Simulation summary

When AlAuAg (space group No. 42) is calculated with MACE-MPA-0 (machine-learned potential), the mixing energy relative to Au₂Al and Ag₂Al in the I4/mmm structure is -23.90 meV/atom.